Computed values

With r2SCAN, we obtain for a dilute Ir solute in W15IrC16 (space group Fmm2) a heat of solution of the dopant of 1.60 eV, a heat of solution of the dopant at saturation of 1.97 eV, a change of volume by one atom of the dopant of -1.0 Å³ and a binding energy of the dopant with a vacancy of 0.86 eV.